{"compound": "Be2Ge2As3P", "space_group": "C2", "system": "Be on Ge's site, in the growth that favours it most", "method": "r2SCAN with HSE06 band edges", "remark": "further charges may be stable", "formation energy with Fermi level at valence band top (charge 0) [eV]": 1.59, "formation energy with Fermi level at valence band top (charge -1) [eV]": 1.63, "formation energy with Fermi level at valence band top (charge -2) [eV]": 1.77}
{"compound": "La3N5P", "space_group": "P3m1, trigonal", "method": "HSE06", "calculated least direct gap [eV]": 2.20, "calculated band gap with spin-orbit coupling [eV]": 1.86}
{"compound": "NiGe(001)/CaO(100)", "method": "r2SCAN+rVV10 with HSE06 band edges", "remark": "this method failed a lab check: a barrier's change between two metals on one substrate", "electron barrier [eV]": 2.29, "hole barrier [eV]": 3.02}
{"compound": "Cl6Sr2V", "space_group": "P2_1/c, monoclinic", "method": "r2SCAN+U+rVV10", "energy above hull [meV/atom]": 0.0, "density [g/cm³]": 3.28}